First-principles data

tetragonal CuNaTe (P4/nmm, tetragonal) | r²SCAN+rVV10 | unit cell volume (Z = 2): 132.5 Å³
CsCdZn3As3 (Pmm2) | PBEsol+D3 | unit cell volume: 184.2 Å³ | number of formula units Z: 1
monoclinic AlCd2Ga3S8 (C2, monoclinic) | DFT-r2SCAN | unit cell volume: 637.4 Å³ | number of formula units Z: 2
monoclinic AlAsGa2Se3 (Cm, monoclinic) | DFT (LDA) | volume of the conventional unit cell (Z = 2): 327.9 Å³
orthorhombic Rh2Sc2Zn (Immm, orthorhombic) | DFT-r2SCAN | cell volume V (Z = 2): 172.7 Å³
monoclinic BaHf2O7Zr (C2, monoclinic) | DFT-PBEsol | volume of the conventional unit cell (22 atoms): 287.9 Å³
hexagonal AcRbTe2 (P6_3/mmc, hexagonal) | optB86b-vdW | volume of the conventional unit cell: 341.5 Å³ | number of formula units Z: 2
triclinic Cu9H2O20P4 (P-1, triclinic) | DFT-r2SCAN | unit cell volume: 376.2 Å³ | number of atoms in the cell: 35
monoclinic Bi5S2Se5 (C2/m, monoclinic) | r²SCAN+rVV10 | unit cell volume (Z = 2): 671.3 Å³
Nb2O5 (Pbam) | DFT-PBEsol | unit cell volume: 242.7 Å³ | number of atoms in the cell: 14
TaPt6Si4 (P-6m2) | DFT-PBEsol | unit cell volume: 163.5 Å³ | number of formula units Z: 1
rhombohedral BCAO (BaCo2(AsO4)2) (R-3, rhombohedral) | r²SCAN+U | unit cell volume (hexagonal axes): 512.1 Å³ | number of formula units Z: 3